EAM (force field) predicts that PdNi2Al (space group P4/mmm) has a unit cell volume (Z = 1) of 54.15 Å³. r2SCAN+D3(BJ) predicts that Mg2SeI2 (space group P-3m1) has a unit cell volume (Z = 1) of 140.7 Å³. PBEsol gives ordered Ba1.5Ca0.5Ti2O5 (space group I4/mmm) a unit cell volume (36 atoms) of 492.2 Å³. r2SCAN predicts that Ba12Zn5In (space group Immm) has a unit cell volume of 1591 Å³ and a number of atoms in the cell of 36.